First-principles data

Calculations on alpha-Al with DFT-r2SCAN yield a volume of the unit cell (4 atoms) of 63.58 Å³.